Calculations on the (100) surface of WTiSiGe3 (C2) (10.5 Å film) with r²SCAN+SOC yield a WF of 4.53 eV.
With DFT-r2SCAN, we obtain for Cs₂MgHF₃ (Immm, No. 71) an energy separation between the two highest valence bands of 2.61 eV.
Calculations on Y₂IrPd₃Ge₄ (P4mm, No. 99) with DFT-r2SCAN yield an ε1 at 633 nm of -6.4 and an imaginary dielectric function ε2(633 nm) of 11.
Calculations on Ba5Bi2O9(O2) (C2) with r²SCAN shifted to the HSE06 gap yield a b-axis refractive index at 589 nm of 2.01, a refractive index n at 8° from [100] (λ = 589 nm) of 2.03 and a refractive index at 589 nm approximately along c* of 2.06.
With DFT-r2SCAN, we obtain for the 119Sn Mössbauer spectrum of Ca2Rh2Sn3 (C2/m) an average Mössbauer isomer shift (IS) referenced to CaSnO₃ or SnO₂ of 1.82 mm/s.
Calculations on Zn on In's site in ZnInGeAs3 (Cm) (in the growth that favours it most) with r²SCAN+rVV10 with HSE06 band edges yield a ΔEf(q = 0) with the Fermi energy at the VBM of 0.17 eV and a ΔEf(q = -1) with the Fermi energy at the VBM of 0.22 eV.
Calculations on YPt3B (P4mm) with DFT-r2SCAN yield an ε1 at 633 nm of -0.66 and an imaginary dielectric function ε2(633 nm) of 37.
Calculations on a random alloy of Ta₀.₂₅Nb₀.₇₅FeP (Pnma, No. 62) with DFT-r2SCAN yield an E_form of -0.77 eV per atom.